Simulation summary

PBEsol run on tungsten diarsenide in No. 12 finished: unit cell volume (12 atoms) = 200.8 Å³